Calculated properties

compound	space group	method	result
Sr2MnGa3As4	P2/m	DFT-PBE	cell volume V (20 atoms) 503.6 Å³
TiVGaC	P-3m1	DFT-r2SCAN	cell volume V (Z = 2) 101.4 Å³
hawleyite (CdS)	-	DFT (LDA)	cell volume V (Z = 4) 192.7 Å³
WN	P63mc	DFT-PBEsol	cell volume V 46.19 Å³; number of formula units Z 2
Sc3B5As8	Pm	DFT-PBEsol	cell volume V (Z = 1) 262.1 Å³
triclinic H2InBr5	P1, triclinic	PET-OMat-S+D3(BJ) (machine-learned potential)	cell volume V 230.3 Å³; number of atoms in the cell 8
tetragonal Sr2AlO4 (strontium aluminum oxide)	I4/mmm, tetragonal	rMS-RPBEl	cell volume V 187.0 Å³; number of atoms in the cell 14
cubic Ti3PS3	I4132, cubic	DFT-r2SCAN	cell volume V (Z = 8) 957.6 Å³
orthorhombic TiGeSi	F222, orthorhombic	revPBE	cell volume V 372.4 Å³; number of atoms in the cell 24
rhombohedral Ag4SrAs2 (silver strontium arsenide)	R-3m, rhombohedral	PET-OMat-S (machine-learned potential)	cell volume V (hexagonal axes) 448.6 Å³; number of formula units Z 3
rhombohedral Lu3H (lutetium hydride)	R3m, rhombohedral	DFT-PBE	cell volume V (hexagonal axes, Z = 3) 274.1 Å³; volume per atom 22.84 Å³
tetragonal intermetallic Hf2Sn	I4/mcm, tetragonal	DFT-HSE06	cell volume V 266.0 Å³; number of formula units Z 4; volume per atom 22.17 Å³
orthorhombic Pb2TiTcO6 (lead titanium technetium oxide)	Imma, orthorhombic	DFT-r2SCAN	cell volume V 547.2 Å³; number of atoms in the cell 40; volume per atom 13.68 Å³
rhombohedral intermetallic CoFe	R-3m, rhombohedral	EAM (force field)	cell volume V (hexagonal axes) 67.74 Å³; number of formula units Z 3
rhombohedral Mg2ScWS6 (magnesium scandium tungsten sulfide)	R3, rhombohedral	r2SCAN+D3(BJ)-ATM	cell volume V (hexagonal axes, Z = 3) 585.6 Å³
RbFeSn3O8	Cm	PBE+U	cell volume V 363.0 Å³; number of atoms in the cell 26